First-principles data

1. (110)-oriented tetragonal ZnBeTe$_{2}$ surface (space group I-42d, tetragonal), slab: large: the study of adsorption in HSE06+D4 (starting from r²SCAN+rVV10's structures) E$_{ads}$ of N$_{2}$ (HSE06+D4) -0.35 eV, E$_{ads}$ of H$_{2}$O (HSE06+D4) -1.17 eV, HSE06+D4 adsorption energy difference (N$_{2}$ minus H$_{2}$O) 0.82 eV